Calculated properties

At the r²SCAN level, the Sc3SeS2(010) surface [Immm] shows an E_surf of 0.5 J/m^2.
According to r²SCAN+rVV10, the PtPS4(110) surface [P-1] (S-terminated, with S and S beneath) has an E_surf of 0.1 J/m^2.
At the r²SCAN+rVV10 level, the tetragonal As2O5(100) surface (remark: perhaps lowered by a distortion) shows an E_surf of 0.9 J/m^2.
At the r²SCAN level, the (10-10) surface of Mn2AlC [P63/mmc] (ending in Al (out of Mn2Al) over 2 Mn (out of Mn2Al) and 2 C) shows an E_surf of 1.7 J/m^2.
At the r²SCAN level, the La6IrO12(11-20) surface [R-3] (La-terminated, with O beneath) shows an E_surf of 1.0 J/m^2.
According to r²SCAN, the (10-12) surface of TlLa12Ag3Ge4S28 [P3] (remark: perhaps lowered by a distortion) has an E_surf of 0.6 J/m^2.
At the r²SCAN level, the scheelite-type SrCrO4(123) surface (ISPIN = 1) shows an E_surf of 0.5 J/m^2.
At the r²SCAN+SOC level, the Hf2PdCu(110) surface [P4/mmm] (4.6 Å thick layer) (remark: doubtful: it includes the strain energy of another functional's geometry) shows an E_surf of 1.8 J/m^2.